Calculated properties

r2SCAN run on Lu2O4 [C2/m] finished: calculated least direct gap = 4.31 eV